First-principles data

At the r²SCAN+rVV10 level, the (010) surface of HgCd2Te2Se [Cmc21] (ending in HgTe2Se over 2 Cd) shows a γ_surf of 0.30 J m⁻².

According to Stillinger-Weber (force field), Cd2ZnSe3 [Imm2] has a lowest optical phonon frequency at Γ (imaginary shown as negative) of 88.26 1/cm.

At the r²SCAN+D3(BJ) level, Al2Ga6TeS5Se2 [Cm] (remark: doubtful) shows an electron effective mass m* of 0.50 m_e.

According to DFT (r2SCAN), rhombohedral Mo3 W4 [R-3m] has a volume per atom of 15.8 Å³ per atom.

At the r²SCAN+rVV10 with HSE06 band edges level, a Te_Sb center in orthorhombic In1 S3 Sb1 [Pnma] shows an emission FWHM at room temperature for hole capture in charge state 0 of 0.47 eV.

According to DFT (r2SCAN), tetragonal Al2 Au1 Mo1 [P4/mmm] has a Mo 4d partial density of states at the Fermi level per eV per Mo atom of 0.64, an Au 5d partial density of states at the Fermi level per eV per Au atom of 0.041 and an Al 3p partial density of states at the Fermi level per eV per Al atom of 0.12.

At the MS2 level, Ru2Si3 [Pbcn] shows a formation enthalpy of -0.50 eV atom⁻¹.

According to PET-OMat-S (machine-learned potential), tetragonal Hf1 Sn1 Ta1 Ti1 [P4mm] (remark: without LO-TO splitting) has an ω_max(Γ) of 227 1/cm.